scandium orthotantalate (space group No. 30), N_O, 4c position, (x, y, z) = (0.34, 0.74, 0.56) by r2SCAN with HSE06 band edges (remark: further charges may be stable) → (+3/+2) triple donor level above the valence band 1.18 eV, (+3/+2) triple donor level below the conduction band 4.06 eV
Ba₂LaTaO₆ (barium lanthanum tantalum oxide) (space group No. 14), V_Ba by DFT-HSE06 → (0/−2) transition level above the valence band 1.02 eV, (0/−2) transition level below the conduction band 4.08 eV
rhombohedral aluminum trifluoride, Alᵢ by DFT-HSE06 (remark: further charges may be stable) → (+3/+1) transition level above the valence band 6.10 eV, (+3/+1) transition level below the conduction band 4.42 eV, (+1/−1) transition level above the valence band 9.45 eV, (+1/−1) transition level below the conduction band 1.07 eV
paralstonite Ba₀.₅Ca₀.₅CO₃, Ho_Ca by r2SCAN with HSE06 band edges (remark: 4f levels left out) → (+1/−1) transition level above the valence band 4.09 eV, (+1/−1) transition level below the conduction band 2.00 eV